Crystal, Space group, Method, Result
trigonal NaInPaCl₆, P3̄1c, r2SCAN+rVV10, net magnetization 0.041 T
orthorhombic Bi₂SiO₅(100)/tetragonal In₂S₃(001) interface, -, r2SCAN+rVV10 with HSE06 band edges, valence-band edge of Bi₂SiO₅ above that of In₂S₃ -0.90 eV
hexagonal Y₂Ni₂Te, P6̄m2, r2SCAN, magnetization M 0.19 Bohr magnetons per atom
orthorhombic BaAgScTe₃, Cmcm, r2SCAN+rVV10, 1D u_rms(Ag) at 298 K 0.138 angstrom; 1D u_rms(Ba) at 298 K 0.119 angstrom; 1D u_rms(Sc) at 298 K 0.113 angstrom; 1D u_rms(Te) at 298 K 0.107 angstrom